Simulation summary

[r²SCAN] stannite-type Cu2ZnSiS4, 300 K: lattice thermal conductivity κL = 7.7 W m⁻¹ K⁻¹, phonon thermal conductivity of the isotopically pure crystal = 7.7 W m⁻¹ K⁻¹, lattice thermal conductivity κL for 100 nm grains = 3.1 W m⁻¹ K⁻¹, lattice component of thermal diffusivity = 3.8 mm²/s, volumetric specific heat at constant volume = 2.03 MJ/(m³ K), mode-heat-capacity-weighted average anharmonic linewidth as a percentage of frequency = 2.3
[r²SCAN] rhombohedral sodium erbium sulfide (NaErS2) (space group R-3m), 300 K: lattice thermal conductivity κL = 4.4 W m⁻¹ K⁻¹, phonon thermal conductivity of the isotopically pure crystal = 4.4 W m⁻¹ K⁻¹, lattice thermal conductivity κL for 100 nm grains = 3.2 W m⁻¹ K⁻¹, lattice component of thermal diffusivity = 2.5 mm²/s, volumetric specific heat at constant volume = 1.75 MJ/(m³ K), mode-heat-capacity-weighted average anharmonic linewidth as a percentage of frequency = 1.9
[r2SCAN+U] Fe2GeO4 (space group I41/a), at 300 K: κ_lat (a axis) = 14 W m⁻¹ K⁻¹, κL,b = 14 W m⁻¹ K⁻¹, κL,c = 13 W m⁻¹ K⁻¹
[r²SCAN] Sr6YRh(BO3)6 (space group R-3), at 300 K: κ_lat (a axis) = 2.0 W m⁻¹ K⁻¹, κL,b = 2.0 W m⁻¹ K⁻¹, κL,c = 2.4 W m⁻¹ K⁻¹
[r2SCAN+U] ZnFe(PO4)2 (space group P21/m), at 300 K (remark: metallic, and in good metals electrons carry most of the heat; the lattice part leaves out scattering by electrons, so may be too high): lattice thermal conductivity κL = 3.0 W m⁻¹ K⁻¹, phonon thermal conductivity of the isotopically pure crystal = 3.0 W m⁻¹ K⁻¹, lattice thermal conductivity κL for 100 nm grains = 2.2 W m⁻¹ K⁻¹, lattice component of thermal diffusivity = 1.2 mm²/s, volumetric specific heat at constant volume = 2.48 MJ/(m³ K), mode-heat-capacity-weighted average anharmonic linewidth as a percentage of frequency = 2.8
[r²SCAN] orthorhombic YbB2O4 (space group Pbcn), 300 K: lattice thermal conductivity κL = 3.8 W m⁻¹ K⁻¹, phonon thermal conductivity of the isotopically pure crystal = 4.1 W m⁻¹ K⁻¹, lattice thermal conductivity κL for 100 nm grains = 3.4 W m⁻¹ K⁻¹, lattice component of thermal diffusivity = 1.7 mm²/s, volumetric specific heat at constant volume = 2.27 MJ/(m³ K)
[r²SCAN] BiPt3O8 (space group P63mc), at 300 K (remark: metallic, and in good metals electrons carry most of the heat; the lattice part leaves out scattering by electrons, so may be too high): κ_lat (a axis) = 20 W m⁻¹ K⁻¹, κL,b = 20 W m⁻¹ K⁻¹, κL,c = 5.3 W m⁻¹ K⁻¹
[r²SCAN] tetragonal EuHCl (space group P4/nmm), 300 K: κ_lat (a axis) = 4.3 W m⁻¹ K⁻¹, κL,b = 4.3 W m⁻¹ K⁻¹, κL,c = 2.2 W m⁻¹ K⁻¹
[r2SCAN+rVV10] PtGeS3 (space group C2/m), at 300 K: κ_lat (a axis) = 1.6 W m⁻¹ K⁻¹, κL,b = 55 W m⁻¹ K⁻¹, κL,c = 1.9 W m⁻¹ K⁻¹
[r2SCAN+rVV10] Ag2In2Te3S (space group C2), at 300 K: κ_lat (a axis) = 0.88 W m⁻¹ K⁻¹, κL,b = 0.88 W m⁻¹ K⁻¹, κL,c = 0.82 W m⁻¹ K⁻¹
[r2SCAN+rVV10] tetragonal indium tin selenide (In2SnSe) (space group I-42d), 600 K: κ_lat (a axis) = 1.8 W m⁻¹ K⁻¹, κL,b = 1.8 W m⁻¹ K⁻¹, κL,c = 1.6 W m⁻¹ K⁻¹
[r²SCAN] ilmenite NaSbO3, 300 K: κ_lat (a axis) = 12 W m⁻¹ K⁻¹, κL,b = 12 W m⁻¹ K⁻¹, κL,c = 3.1 W m⁻¹ K⁻¹
[r²SCAN] rhombohedral rubidium dysprosium oxide (RbDyO2) (space group R-3m), 600 K: κ_lat (a axis) = 4.3 W m⁻¹ K⁻¹, κL,b = 4.3 W m⁻¹ K⁻¹, κL,c = 2.0 W m⁻¹ K⁻¹
[r2SCAN+rVV10] rhombohedral Sr4Se3S (space group R-3m), 600 K: κ_lat (a axis) = 4.2 W m⁻¹ K⁻¹, κL,b = 4.2 W m⁻¹ K⁻¹, κL,c = 3.8 W m⁻¹ K⁻¹
[r²SCAN] Na2UTe2O10 (space group C2/m), at 300 K: κ_lat (a axis) = 0.88 W m⁻¹ K⁻¹, κL,b = 4.5 W m⁻¹ K⁻¹, κL,c = 2.3 W m⁻¹ K⁻¹
[r2SCAN+U] MnO2 (space group P42/m), at 600 K: lattice thermal conductivity κL = 19 W m⁻¹ K⁻¹, phonon thermal conductivity of the isotopically pure crystal = 19 W m⁻¹ K⁻¹, lattice thermal conductivity κL for 100 nm grains = 12 W m⁻¹ K⁻¹, lattice component of thermal diffusivity = 7.0 mm²/s, volumetric specific heat at constant volume = 2.68 MJ/(m³ K), mode-heat-capacity-weighted average anharmonic linewidth as a percentage of frequency = 1.1
[r2SCAN+rVV10] orthorhombic In(SeO3)Cl (space group Pbca), 600 K: lattice thermal conductivity κL = 1.6 W m⁻¹ K⁻¹, phonon thermal conductivity of the isotopically pure crystal = 1.6 W m⁻¹ K⁻¹, lattice thermal conductivity κL for 100 nm grains = 1.3 W m⁻¹ K⁻¹, lattice component of thermal diffusivity = 0.68 mm²/s, volumetric specific heat at constant volume = 2.32 MJ/(m³ K), mode-heat-capacity-weighted average anharmonic linewidth as a percentage of frequency = 6.6
[r²SCAN] monoclinic Ca2Mg(BO3)2 (space group C2/m), 600 K: lattice thermal conductivity κL = 2.3 W m⁻¹ K⁻¹, phonon thermal conductivity of the isotopically pure crystal = 2.3 W m⁻¹ K⁻¹, lattice thermal conductivity κL for 100 nm grains = 2.1 W m⁻¹ K⁻¹, lattice component of thermal diffusivity = 0.66 mm²/s, volumetric specific heat at constant volume = 3.45 MJ/(m³ K), mode-heat-capacity-weighted average anharmonic linewidth as a percentage of frequency = 7.4
[r2SCAN+rVV10] monoclinic Cu2ZnSnTe2Se2 (space group C2), 300 K: lattice thermal conductivity κL = 6.9 W m⁻¹ K⁻¹, phonon thermal conductivity of the isotopically pure crystal = 7.0 W m⁻¹ K⁻¹, lattice thermal conductivity κL for 100 nm grains = 3.3 W m⁻¹ K⁻¹, lattice component of thermal diffusivity = 4.4 mm²/s, volumetric specific heat at constant volume = 1.57 MJ/(m³ K), mode-heat-capacity-weighted average anharmonic linewidth as a percentage of frequency = 1.9
[r2SCAN+rVV10] Ba2Cu2ZrSe5 (space group C2/m), at 300 K: κ_lat (a axis) = 1.3 W m⁻¹ K⁻¹, κL,b = 2.4 W m⁻¹ K⁻¹, κL,c = 1.1 W m⁻¹ K⁻¹
[r²SCAN] tetragonal aluminum chromium rhodium oxide (AlCrRhO6) (space group P42nm), 600 K: lattice thermal conductivity κL = 8.6 W m⁻¹ K⁻¹, phonon thermal conductivity of the isotopically pure crystal = 8.6 W m⁻¹ K⁻¹, lattice thermal conductivity κL for 100 nm grains = 6.2 W m⁻¹ K⁻¹, lattice component of thermal diffusivity = 2.2 mm²/s, volumetric specific heat at constant volume = 3.93 MJ/(m³ K), mode-heat-capacity-weighted average anharmonic linewidth as a percentage of frequency = 2.3
[r²SCAN] rhombohedral BP (space group R-3m), 600 K: κ_lat (a axis) = 150 W m⁻¹ K⁻¹, κL,b = 150 W m⁻¹ K⁻¹, κL,c = 120 W m⁻¹ K⁻¹
[r2SCAN+rVV10] monoclinic Ba2ZnAsN (space group P21/m), 300 K: lattice thermal conductivity κL = 2.6 W m⁻¹ K⁻¹, phonon thermal conductivity of the isotopically pure crystal = 2.6 W m⁻¹ K⁻¹, lattice thermal conductivity κL for 100 nm grains = 1.8 W m⁻¹ K⁻¹, lattice component of thermal diffusivity = 1.7 mm²/s, volumetric specific heat at constant volume = 1.50 MJ/(m³ K), mode-heat-capacity-weighted average anharmonic linewidth as a percentage of frequency = 2.2
[r²SCAN] rhombohedral CaSn(BO3)2 (space group R-3), 300 K: κ_lat (a axis) = 13 W m⁻¹ K⁻¹, κL,b = 13 W m⁻¹ K⁻¹, κL,c = 7.7 W m⁻¹ K⁻¹